{"compound": "PbSnSeTe", "space_group": "P2/m, No. 10", "method": "PET-OMat-S (machine-learned potential)", "atomic volume [Å³ per atom]": 32}
{"compound": "Naples yellow (Pb₂Sb₂O₇)", "space_group": "Ima2, No. 46", "method": "r2SCAN meta-GGA", "remark": "signs depend on the cell's orientation", "electronic part of the linear electro-optic coefficient r23 [pm/V]": 0.24, "electronic part of the linear electro-optic coefficient r33 [pm/V]": -0.15, "electronic part of the linear electro-optic coefficient r42 [pm/V]": 0.24, "electronic part of the linear electro-optic coefficient r13 [pm/V]": -0.21, "electronic part of the linear electro-optic coefficient r51 [pm/V]": -0.21}
{"compound": "CdZnTe₂ (110)/Ti₃Pd₅ interface", "method": "r2SCAN with HSE06 band edges", "remark": "this method failed its lab check", "n-SBH [eV]": 0.41, "p-SBH [eV]": 1.07}
{"compound": "suolunite (Ca2Si2O5(OH)2·H2O)", "space_group": "Fdd2", "system": "(110) surface", "method": "r2SCAN+rVV10", "E_surf [J/m²]": 0.8}